DFT results

compound	symmetry	system	method	result
Ca₈Mg₂Pt	C2/m	-	DFT (r2SCAN)	colour CIELAB (L*) 85; colour CIELAB (a*) -3; colour CIELAB (b*) 14; colour CIELAB (C*) 15
C4H4Mo2N2O6	Pbca	-	hybrid DFT (HSE06)	theoretical band gap 2.13 eV
Li₂CdSb	Fm3̄m	(110) face	r²SCAN+rVV10	surface energy 0.58 J/m2
BaPdGe₃	I4mm	at 1 gigapascals	DFT-PBEsol	lowest optical phonon at the zone centre (negative if imaginary) 99.91 cm⁻¹
La6SiAs2Se3	C2/m	-	r²SCAN+rVV10	interband ε2 (3 eV) 7.3; interband ε2 (5 eV) 7.8
Cu2MgSnTe4	I-42m	-	r²SCAN+rVV10 and r²SCAN	mean electronic permittivity 11.78
Zr₂TiN₃	Immm	-	DFT (r2SCAN)	permittivity at 633 nm (ε1) -10; permittivity at 633 nm (ε2) 3.1
MoGeSi	P4/nmm	-	DFT (LDA)	theoretical band gap 0.00 eV